First-principles data

PbCr5S8 (space group C2/m) by r²SCAN → calculated band gap with spin-orbit coupling 0.00 eV
ordered Hf0.25Ti0.75N (space group Pm-3m) by r²SCAN → wavelength (dip in reflectance) 420 nm, reflectance (dip in reflectance) 9 %
MgAlCrO4 (space group Imma) by HSE → calculated band gap 5.19 eV
Sr2MgIn7 (space group P-4m2), Sn substituting for In (site 2 of 5), 1 in 28 by PET-OMat-S (machine-learned potential) → substitution energy 0.13 eV
C8H8Cl2N4Pd (space group P-1) by r²SCAN+rVV10 → electron mass (at 16° from [1−10]) 1.9 m_e, electron mass (at 4° from [011]) 2.9 m_e, electron mass (at 16° from [11−1]) 5.7 m_e
Na3Cd2AuO6 (space group C2/m) by r²SCAN → electrons per atom (filled shells, Cd 4d) 9.9, band centre from the valence band top (filled shells, Cd 4d) -6.43 eV, electrons per atom (filled shells, Au 5d) 8.2, band centre from the valence band top (filled shells, Au 5d) -5.33 eV, electrons per atom (filled shells, O 2p) 5.1, band centre from the valence band top (filled shells, O 2p) -2.11 eV
Y2BiSbO8 (space group Cmmm), (010) surface, 10.8 Å film by GGA-PBEsol → surface energy 0.68 J/m2
LiTiO(PO4) (space group Pnma), (100) facet, O termination above O, Ti, O2P and O, from the bulk band edges by HSE → surface ionization energy 11.62 eV